Calculated properties

r²SCAN with HSE06 band edges run on BaPdTeO6 in P312, nitrogen substitutional on oxygen finished: unpaired electron number in the q = 0 state = 1, unpaired electron number in the q = -1 state = 0.00
r²SCAN with HSE06 band edges run on Y2ScInS6 in R3, zirconium substitutional on scandium finished: unpaired electron number in the q = +1 state = 0.00, unpaired electron number in the q = 0 state = 1
r²SCAN with HSE06 band edges run on defect chalcopyrite zinc selenogallate in I-4, magnesium substitutional on gallium, Wyckoff site 2c, atomic coordinates 0, 0.5, 0.25 (remark: further charges may be stable) finished: unpaired electron number in the q = 0 state = 1, unpaired electron number in the q = -1 state = 0.00
r²SCAN with HSE06 band edges run on FeSi2 in Cmce, P on Si's site, site 16g at 0.13 0.23 0.45 (remark: further charges may be stable) finished: unpaired electron number in the q = +1 state = 0.00, unpaired electron number in the q = 0 state = 1